Calculated properties

| Compound | Space group | Method | Unit-cell volume [Å³] | Number of atoms in the cell |
|---|---|---|---|---|
| Ti2MoCo2Si3 | Cmcm | PBE | 428.7 | 32 |